Sb2O5 (C2/c), start: r²SCAN
functional: G0W0 from r²SCAN
least direct gap by G0W0 from r2SCAN: 2.71 eV
excess of the least direct gap over the band gap by G0W0 from r2SCAN: 0.04 eV

Cd3TeS2 (Fdd2, #43)
functional: G0W0 from r²SCAN
least direct gap by G0W0 from r2SCAN: 1.86 eV
excess of the least direct gap over the band gap by G0W0 from r2SCAN: 0.00 eV

ScAl3C3 (P63/mmc), start: r²SCAN
functional: G0W0 from r²SCAN
least direct gap by G0W0 from r2SCAN: 2.46 eV
excess of the least direct gap over the band gap by G0W0 from r2SCAN: 1.48 eV

NaZn(OH)3 (P42bc), start: r²SCAN
functional: G0W0 from r²SCAN
least direct gap by G0W0 from r2SCAN: 6.81 eV
excess of the least direct gap over the band gap by G0W0 from r2SCAN: 0.08 eV